We ran r2SCAN shifted to the HSE06 gap+SOC on Rb3Pb2Br5Cl2 [I4/mmm] and found that its static index of refraction (electronic only) is 1.98, its high-frequency dielectric constant ε_∞ is 3.93, its index of refraction at 589 nm is 2.15, its birefringence in the long-wavelength limit is 0.142, its Δn(589 nm) is 0.221 and its energy at which direct absorption first reaches 1 per micrometre is 1.66 eV.
When Fr3GeS3 [C2/m] is calculated with r2SCAN+rVV10 shifted to the HSE06 gap, the static index of refraction (electronic only) is 2.05, the high-frequency dielectric constant ε_∞ is 4.19, the index of refraction at 589 nm is 2.15, the birefringence in the long-wavelength limit is 0.016, the Δn(589 nm) is 0.059 and the Abbe number is 12.
When Ruddlesden-Popper SrGd₂Al₂O₇ is calculated with r2SCAN shifted to the HSE06 gap, the static index of refraction (electronic only) is 1.94, the high-frequency dielectric constant ε_∞ is 3.75, the index of refraction at 589 nm is 1.96, the birefringence in the long-wavelength limit is 0.026, the Δn(589 nm) is 0.026 and the Abbe number is 52.
We ran r2SCAN+U shifted to the HSE06 gap on BaNiIrO₆ [P312] and found that its static index of refraction (electronic only) is 2.58, its high-frequency dielectric constant ε_∞ is 6.64, its index of refraction at 589 nm is 2.69, its birefringence in the long-wavelength limit is 0.318, its Δn(589 nm) is 0.182 and its energy at which direct absorption first reaches 1 per micrometre is 1.80 eV.
When dolomite-type MgCd(CO3)2 [R-3] is calculated with r2SCAN shifted to the HSE06 gap, the static index of refraction (electronic only) is 1.70, the high-frequency dielectric constant ε_∞ is 2.90, the index of refraction at 589 nm is 1.72, the birefringence in the long-wavelength limit is 0.192, the Δn(589 nm) is 0.202 and the Abbe number is 60.
We ran r2SCAN+rVV10 shifted to the HSE06 gap on C6H18CoHgN4S5Sb2 [P-1] and found that its static index of refraction (electronic only) is 2.22, its high-frequency dielectric constant ε_∞ is 4.92, its index of refraction at 589 nm is 2.37, its birefringence in the long-wavelength limit is 0.198, its Δn(589 nm) is 0.297 and its Abbe number is 8.3.
When BaSrMgP₂ [Cmc2₁] is calculated with r2SCAN+rVV10 shifted to the HSE06 gap, the static index of refraction (electronic only) is 2.69, the high-frequency dielectric constant ε_∞ is 7.24, the index of refraction at 589 nm is 3.12, the birefringence in the long-wavelength limit is 0.026, the Δn(589 nm) is 0.051 and the energy at which direct absorption first reaches 1 per micrometre is 1.94 eV.
We ran r2SCAN+rVV10 shifted to the HSE06 gap on C4H4N2O2 [Pbca] and found that its static index of refraction (electronic only) is 1.62, its high-frequency dielectric constant ε_∞ is 2.64, its index of refraction at 589 nm is 1.64, its birefringence in the long-wavelength limit is 0.221, its Δn(589 nm) is 0.232 and its Abbe number is 57.
When MgInAlO₄ [P4₁22] is calculated with r2SCAN shifted to the HSE06 gap, the static index of refraction (electronic only) is 1.79, the high-frequency dielectric constant ε_∞ is 3.20, the index of refraction at 589 nm is 1.81, the birefringence in the long-wavelength limit is 0.000, the Δn(589 nm) is 0.000 and the Abbe number is 46.
When Na₂AcPuO₆ [P2₁/c] is calculated with r2SCAN shifted to the HSE06 gap, the static index of refraction (electronic only) is 2.11, the high-frequency dielectric constant ε_∞ is 4.43, the index of refraction at 589 nm is 2.21, the birefringence in the long-wavelength limit is 0.016, the Δn(589 nm) is 0.020 and the Abbe number is 12.
We ran r2SCAN shifted to the HSE06 gap+SOC on Cs₂LiAlBi₂ [Ibam] and found that its static index of refraction (electronic only) is 3.06, its high-frequency dielectric constant ε_∞ is 9.34, its index of refraction at 589 nm is 3.50, its birefringence in the long-wavelength limit is 0.364, its Δn(589 nm) is 0.502 and its energy at which direct absorption first reaches 1 per micrometre is 1.10 eV.
When Na₂SrF₄ [I4₁/amd] is calculated with r2SCAN shifted to the HSE06 gap, the static index of refraction (electronic only) is 1.39, the high-frequency dielectric constant ε_∞ is 1.94, the index of refraction at 589 nm is 1.40, the birefringence in the long-wavelength limit is 0.004, the Δn(589 nm) is 0.004 and the Abbe number is 100.
We ran r2SCAN+U+rVV10 shifted to the HSE06 gap on RbHgMnCl₅ [C2/c] and found that its static index of refraction (electronic only) is 1.80, its high-frequency dielectric constant ε_∞ is 3.24, its index of refraction at 589 nm is 1.85, its birefringence in the long-wavelength limit is 0.077, its Δn(589 nm) is 0.089 and its Abbe number is 19.
When CaTaAsO₆ [P3̄1c] is calculated with r2SCAN shifted to the HSE06 gap, the static index of refraction (electronic only) is 1.92, the high-frequency dielectric constant ε_∞ is 3.68, the index of refraction at 589 nm is 1.95, the birefringence in the long-wavelength limit is 0.131, the Δn(589 nm) is 0.143 and the Abbe number is 37.
We ran r2SCAN shifted to the HSE06 gap on TlBa₂Cu₂CmO₇ [Pmm2] and found that its static index of refraction (electronic only) is 2.37, its high-frequency dielectric constant ε_∞ is 5.62, its index of refraction at 589 nm is 2.66, its birefringence in the long-wavelength limit is 0.210, its Δn(589 nm) is 0.470 and its energy at which direct absorption first reaches 1 per micrometre is 2.19 eV.
We ran r2SCAN+rVV10 shifted to the HSE06 gap on C₁₄H₁₅N₅S [P1̄] and found that its static index of refraction (electronic only) is 2.01, its high-frequency dielectric constant ε_∞ is 4.02, its index of refraction at 589 nm is 2.33, its birefringence in the long-wavelength limit is 0.832, its Δn(589 nm) is 1.487 and its energy at which direct absorption first reaches 1 per micrometre is 2.30 eV.